Calculated properties

Within r2SCAN+U, FeMn2F6 (P4_2/mnm, tetragonal) is found to have a square root of the per-axis mean-square displacement (MSD) of Mn at 298 K of 0.093 Å, a square root of the per-axis mean-square displacement (MSD) of Fe at 298 K of 0.087 Å and a square root of the per-axis mean-square displacement (MSD) of F at 298 K of 0.120 Å.
Within r2SCAN, NbNaS2 (P6_3/mmc, hexagonal) is found to have a square root of the per-axis mean-square displacement (MSD) of Na at 298 K of 0.107 Å, a square root of the per-axis mean-square displacement (MSD) of Nb at 298 K of 0.061 Å and a square root of the per-axis mean-square displacement (MSD) of S at 298 K of 0.073 Å.
Within r2SCAN+rVV10, CuAu-ordered CuInTe2 (P-4m2) is found to have a square root of the per-axis mean-square displacement (MSD) of Cu at 298 K of 0.138 Å, a square root of the per-axis mean-square displacement (MSD) of In at 298 K of 0.119 Å and a square root of the per-axis mean-square displacement (MSD) of Te at 298 K of 0.111 Å.
Within r2SCAN, In6PtGe2O9 (Fm-3m, cubic) is found to have a square root of the per-axis mean-square displacement (MSD) of Pt at 298 K of 0.068 Å, a square root of the per-axis mean-square displacement (MSD) of In at 298 K of 0.078 Å, a square root of the per-axis mean-square displacement (MSD) of Ge at 298 K of 0.067 Å and a square root of the per-axis mean-square displacement (MSD) of O at 298 K of 0.089 Å.
Within r2SCAN+U, Sr2NiSe3O9 (P-1, triclinic) is found to have a square root of the per-axis mean-square displacement (MSD) of Sr at 298 K of 0.101 Å, a square root of the per-axis mean-square displacement (MSD) of Ni at 298 K of 0.090 Å, a square root of the per-axis mean-square displacement (MSD) of Se at 298 K of 0.092 Å and a square root of the per-axis mean-square displacement (MSD) of O at 298 K of 0.120 Å.
Within r2SCAN+U, Rb2Ni2TeO6 (C2/m) is found to have a square root of the per-axis mean-square displacement (MSD) of Rb at 298 K of 0.131 Å, a square root of the per-axis mean-square displacement (MSD) of Ni at 298 K of 0.074 Å, a square root of the per-axis mean-square displacement (MSD) of Te at 298 K of 0.062 Å and a square root of the per-axis mean-square displacement (MSD) of O at 298 K of 0.081 Å.
MgMn2V2O8 (Amm2) was studied in r2SCAN+U, where its square root of the per-axis mean-square displacement (MSD) of Mg at 298 K equals 0.107 Å, its square root of the per-axis mean-square displacement (MSD) of Mn at 298 K equals 0.087 Å, its square root of the per-axis mean-square displacement (MSD) of V at 298 K equals 0.077 Å and its square root of the per-axis mean-square displacement (MSD) of O at 298 K equals 0.100 Å.
Within r2SCAN+U, WLaSrBaO6 (P-1, triclinic) is found to have a square root of the per-axis mean-square displacement (MSD) of Ba at 298 K of 0.092 Å, a square root of the per-axis mean-square displacement (MSD) of Sr at 298 K of 0.117 Å, a square root of the per-axis mean-square displacement (MSD) of La at 298 K of 0.077 Å, a square root of the per-axis mean-square displacement (MSD) of W at 298 K of 0.062 Å and a square root of the per-axis mean-square displacement (MSD) of O at 298 K of 0.111 Å.